We ran DFT-r2SCAN on L12 PdCu3 (No. 221) and found that its conventional cell volume (4 atoms) is 49.56 Å³.

We ran DFT-PBE on Li2NbSbO6 (R3) and found that its conventional cell volume (hexagonal axes, 30 atoms) is 350.0 Å³.

When MgLaCd2 intermetallic (No. 225) is calculated with DFT (LDA), the conventional cell volume is 377.8 Å³, the number of atoms in the cell is 16 and the volume per atom is 23.61 Å³.

When Sr4RhBi intermetallic (No. 15) is calculated with DFT-r2SCAN, the conventional cell volume (Z = 4) is 893.3 Å³.

We ran DFT-r2SCAN on RhPtGe2 (rhodium platinum germanide) (No. 11) and found that its conventional cell volume is 125.9 Å³ and its number of atoms in the cell is 8.

When KGeI3 (Pm-3m) is calculated with DFT-r2SCAN, the conventional cell volume (5 atoms) is 204.2 Å³.

We ran DFT (LDA) on PdCoSi4 (R-3m) and found that its conventional cell volume (hexagonal axes) is 248.6 Å³ and its number of formula units Z is 3.

We ran PET-OMat-S (machine-learned potential) on MgCdIn4Se8 (magnesium cadmium indium selenide) (No. 160) and found that its conventional cell volume (hexagonal axes) is 1149 Å³ and its number of formula units Z is 3.

We ran DFT-PBEsol on SnSi5N8 (No. 6) and found that its conventional cell volume is 159.6 Å³ and its number of formula units Z is 1.

When CaNiBr6 (calcium nickel bromide) (No. 148) is calculated with PBEsol+U, the conventional cell volume (hexagonal axes) is 613.6 Å³ and the number of atoms in the cell is 24.

We ran r2SCAN+rVV10 on La2P (lanthanum phosphide) (No. 166) and found that its conventional cell volume (hexagonal axes) is 307.2 Å³ and its number of formula units Z is 3.

When Ba2MoO5 (barium molybdenum oxide) (No. 33) is calculated with DFT-r2SCAN, the conventional cell volume is 495.4 Å³, the number of atoms in the cell is 32 and the volume per atom is 15.48 Å³.

When LiTa3C2S2 (No. 166) is calculated with DFT-r2SCAN, the conventional cell volume (hexagonal axes, Z = 3) is 314.2 Å³.

When InGa2AlSb4 (Amm2) is calculated with PBEsol+D3(BJ), the conventional cell volume is 465.4 Å³ and the number of formula units Z is 2.

When HgSe (mercury selenide) (No. 36) is calculated with HISS, the conventional cell volume is 230.8 Å³ and the number of formula units Z is 4.

We ran PET-OMat-S (machine-learned potential) on CdLa2P2Te (No. 187) and found that its conventional cell volume is 208.7 Å³, its number of atoms in the cell is 6 and its volume per atom is 34.79 Å³.

We ran DFT-PBEsol on Ag3In2 intermetallic (No. 164) and found that its conventional cell volume (Z = 1) is 102.4 Å³.

When Au8SnSb2 (gold tin antimonide) (No. 2) is calculated with DFT-r2SCAN, the conventional cell volume is 229.9 Å³ and the number of atoms in the cell is 11.

When TaVPt2 intermetallic (No. 123) is calculated with DFT-r2SCAN, the conventional cell volume (Z = 1) is 60.68 Å³.

When Cs3ScCl6 (cesium scandium chloride) (No. 225) is calculated with AM05, the conventional cell volume (Z = 4) is 1515 Å³.

We ran SOGGA on PbSnSeTe (No. 25) and found that its conventional cell volume is 234.2 Å³, its number of atoms in the cell is 8 and its volume per atom is 29.27 Å³.

We ran rVV10 on ZrTeHI (No. 160) and found that its conventional cell volume (hexagonal axes, 12 atoms) is 282.2 Å³.

We ran MACE-MPA-0 (machine-learned potential) on Fe2Ni4LiZnAl4 (No. 6) and found that its conventional cell volume is 144.0 Å³ and its number of formula units Z is 1.

When PtGeO2 (No. 99) is calculated with r2SCAN+rVV10, the conventional cell volume (4 atoms) is 55.25 Å³ and the volume per atom is 13.81 Å³.

When Mn4RuGe (Cmmm) is calculated with DFT-PBEsol (remark: doubtful), the conventional cell volume (12 atoms) is 143.1 Å³.

When GaAlNAs (No. 156) is calculated with PET-OMat-S (machine-learned potential), the conventional cell volume is 68.20 Å³ and the number of formula units Z is 1.

We ran DFT-r2SCAN on ZnY2O4 (zinc yttrium oxide) (No. 227) and found that its conventional cell volume (56 atoms) is 795.1 Å³.

When SiSe2 (No. 72) is calculated with PBE+D3(BJ), the conventional cell volume is 323.6 Å³ and the number of atoms in the cell is 12.

When TiMnCo4 intermetallic (No. 216) is calculated with DFT-r2SCAN, the conventional cell volume is 294.0 Å³ and the number of atoms in the cell is 24.

When Lu(OH)2Cl (No. 62) is calculated with r2SCAN+D4, the conventional cell volume (Z = 4) is 271.7 Å³.

When LaLuO3 (P3m1) is calculated with DFT-PBE, the conventional cell volume (5 atoms) is 73.22 Å³.

When InCuHfSe3 (indium copper hafnium selenide) (No. 63) is calculated with optB88-vdW, the conventional cell volume (24 atoms) is 565.7 Å³.